| formula | symmetry | theory | remark | result |
|---|---|---|---|---|
| Pd4AuCd intermetallic | C2/m | r2SCAN | - | unit-cell volume (12 atoms) 191.4 Å³ |
| Fe2O3 (iron oxide) | R-3c | PBEsol | - | unit-cell volume (hexagonal axes, Z = 6) 257.0 Å³ |
| MoPd3 intermetallic | I4/mmm | PBEsol | - | unit-cell volume 116.0 Å³; number of atoms in the cell 8; volume per atom 14.50 Å³ |
| PdAu2 intermetallic | R-3m | PET-MAD-S 1.6 (machine-learned potential) | - | unit-cell volume (hexagonal axes) 303.0 Å³; number of atoms in the cell 18 |
| Pb5SnZnS7 (lead tin zinc sulfide) | R3m | r2SCAN | - | unit-cell volume (hexagonal axes, Z = 3) 1050 Å³; volume per atom 25.00 Å³ |
| Sr2UO4 (strontium uranium oxide) | Pbam | r2SCAN+U | - | unit-cell volume (14 atoms) 230.3 Å³; volume per atom 16.45 Å³ |
| Na5AgP6O18 | P1 | r2SCAN+rVV10 | - | unit-cell volume (30 atoms) 377.1 Å³ |
| ZrVGe (zirconium vanadium germanide) | P4/nmm | PBEsol | - | unit-cell volume 98.61 Å³; number of atoms in the cell 6 |
| Cr3Ag2Se6O18 | P-1 | PBE+U | - | unit-cell volume 449.8 Å³; number of formula units Z 1 |
| Li3Sr3Cd intermetallic | Imm2 | r2SCAN | - | unit-cell volume 505.0 Å³; number of atoms in the cell 14; volume per atom 36.07 Å³ |
| Ce4Te3SeF4 | I4mm | PBEsol | - | unit-cell volume 507.1 Å³; number of formula units Z 2 |
| CoPd intermetallic | P-6m2 | PW91 | - | unit-cell volume 26.82 Å³; number of atoms in the cell 2 |
| ordered SrAs0.25P2.75 | P1 | PBEsol+D3(BJ) | doubtful: it relaxed to a cell whose proportions differ from the given one's by over 8% | unit-cell volume 342.9 Å³; number of atoms in the cell 16 |
| SnSi5 (tin silicide) | P3m1 | GFN1-xTB (tight binding) | - | unit-cell volume 140.3 Å³; number of atoms in the cell 6 |
| Sc3Al5O12 (scandium aluminum oxide) | Ia-3d | PBE0 | - | unit-cell volume (160 atoms) 1584 Å³; volume per atom 9.900 Å³ |
| MgSn2Te3 (magnesium tin telluride) | Fddd | r2SCAN+rVV10 | - | unit-cell volume 2884 Å³; number of formula units Z 16 |